Simulation summary

Compound	Space group	Case	Method	Remark	Result
tetragonal Co2O(PO4)	I41/amd	(103) surface, terminated by O over P	r2SCAN	-	vacuum work function 7.54 eV
YF3(001)–Nb(110) interface	-	-	r2SCAN+rVV10	this method failed a lab check: a work of adhesion's change between two substrates	work of separation 1.05 J m-2; interfacial work of adhesion (bounded above by 2γ of the metal) 1.05 J m-2; Young's contact angle 125 degrees
trigonal Y2Cu6Ga	P-3m1	-	r2SCAN	-	single-crystal elastic constant C11 146 GPa; single-crystal elastic constant C12 71.4 GPa; single-crystal elastic constant C13 92.3 GPa; single-crystal elastic constant C33 151 GPa; single-crystal elastic constant C44 37.1 GPa; single-crystal elastic constant C14 22.9 GPa
triclinic C32H30Mn2N2O10	P-1	-	r2SCAN+rVV10	-	net magnetic moment of the monolayer 0.00 μB per formula unit; layer thickness between outermost atomic planes 11.75 Å; bulk layer spacing d 6.49 Å; shortest interlayer contact 1.75 Å